Computed values

Q: What does G0W0@r²SCAN, with spin-orbit coupling where it matters, at 300 K give for strontium metatantalate (#38)?
A: The G0W0 electron density-of-states effective mass is 1.69 m0.